Cd2Be2SeTe3 (space group P3m1) by SevenNet-l3i5 (machine-learned potential) => unit cell volume 223.8 Å³, number of formula units Z 1, volume per atom 27.98 Å³
PtPd2NiSi4 (space group Pm) by PBE => unit cell volume 115.7 Å³, number of atoms in the cell 8
W7Mo (space group P-4m2) by PET-OMat-S (machine-learned potential) => unit cell volume 131.0 Å³, number of atoms in the cell 8, volume per atom 16.37 Å³
IrAl8 (space group I4/mmm) by WC => unit cell volume 277.4 Å³, number of atoms in the cell 18
PbSiF6 (space group Fm-3m) by r2SCAN => unit cell volume (Z = 4) 570.9 Å³, volume per atom 17.84 Å³
zhangpeishanite (BaFCl) by PET-MAD-S 1.6 (machine-learned potential) => unit cell volume 140.7 Å³, number of formula units Z 2
In5AlAsSb5 (space group P1) by MACE-MPA-0 (machine-learned potential) => unit cell volume 407.0 Å³, number of formula units Z 1
BaAuP (space group P63/mmc) by LDA => unit cell volume (6 atoms) 146.7 Å³
La4ON2 (space group R-3m) by PBEsol => unit cell volume (hexagonal axes, Z = 3) 430.1 Å³, volume per atom 20.48 Å³
HoAuPb (space group F-43m) by PET-OMat-S (machine-learned potential) => unit cell volume 317.3 Å³, number of formula units Z 4
Al2GaS3 (space group C2/m) by PET-OMAD-S+D3(BJ) (machine-learned potential) => unit cell volume 487.3 Å³, number of formula units Z 4
wurtzite MgO (space group P63mc) by PBE+D3 => unit cell volume 49.30 Å³, number of atoms in the cell 4
CdSO4 (space group I-4) by TPSS => unit cell volume 228.4 Å³, number of atoms in the cell 12, volume per atom 19.04 Å³
La3Ni2Ge2 (space group Immm) by PBEsol => unit cell volume (Z = 2) 318.6 Å³
CaRhPdGe2 (space group I-4m2) by PBEsol => unit cell volume 178.2 Å³, number of formula units Z 2
Sc3InN4 (space group I4/mmm) by PBEsol => unit cell volume 185.9 Å³, number of formula units Z 2
MnInGaS4 (space group P3m1) by r2SCAN => unit cell volume (Z = 1) 154.8 Å³, volume per atom 22.12 Å³
Pb4Te3S (space group Cmmm) by PBE => unit cell volume 1001 Å³, number of atoms in the cell 32
CsC (space group Pnma) by r2SCAN+rVV10 => unit cell volume 485.8 Å³, number of formula units Z 8, volume per atom 30.36 Å³
MgZn3O4 (space group I-42m) by r2SCAN => unit cell volume 189.4 Å³, number of formula units Z 2
MnPtNi2 (space group P2/m) by SevenNet-0 (machine-learned potential) => unit cell volume (Z = 1) 51.26 Å³, volume per atom 12.81 Å³
Ni3GeS4 (space group Fmm2) by PBEsol => unit cell volume 522.1 Å³, number of atoms in the cell 32
Cu2InAlTe4 (space group I-4) by r2SCAN+rVV10 => unit cell volume 454.2 Å³, number of atoms in the cell 16
Cu17Au5Tl2 (space group I4/mmm) by r2SCAN => unit cell volume 694.6 Å³, number of formula units Z 2